Simulation summary

## ordered Mg0.5Cd0.5SnO3 (R3), temperature: 300, bands: hse06, carriers: electrons, doping: 19
AMSET (r2SCAN's bands fitted to HSE06's, with spin-orbit coupling) results
Seebeck coefficient with 10¹⁹ electrons per cm³ at 300 K by AMSET: -121 μV/K
peak power factor with electrons at 300 K by AMSET: 3.5 μW/(cm K²)
peak power factor with electrons at 300 K by AMSET along the best axis: 3.7 μW/(cm K²)
ratio of the best axis's peak power factor with electrons at 300 K by AMSET to the worst axis's at that doping: 1.1
peak figure of merit with electrons at 300 K for an assumed lattice: 0.09

## PbIn3Ni4TiZr3Li3 (Cm), temperature: 300, bands: hse06, carriers: electrons, doping: 19
AMSET without the carriers' screening of phonons (r2SCAN's bands fitted to HSE06's, with spin-orbit coupling) results
Seebeck coefficient with 10¹⁹ electrons per cm³ at 300 K by AMSET: -395 μV/K
peak power factor with electrons at 300 K by AMSET: 49.1 μW/(cm K²)
peak power factor with electrons at 300 K by AMSET along the best axis: 58.7 μW/(cm K²)
ratio of the best axis's peak power factor with electrons at 300 K by AMSET to the worst axis's at that doping: 1.5
peak figure of merit with electrons at 300 K for an assumed lattice: 0.90

## InSbO4 (P21/c), temperature: 300, bands: hse06, carriers: electrons, doping: 19
AMSET (r2SCAN's bands fitted to HSE06's, with spin-orbit coupling) results
Seebeck coefficient with 10¹⁹ electrons per cm³ at 300 K by AMSET: -115 μV/K
peak power factor with electrons at 300 K by AMSET: 3.5 μW/(cm K²)
peak power factor with electrons at 300 K by AMSET along the best axis: 4.0 μW/(cm K²)
ratio of the best axis's peak power factor with electrons at 300 K by AMSET to the worst axis's at that doping: 1.2
peak figure of merit with electrons at 300 K for an assumed lattice: 0.09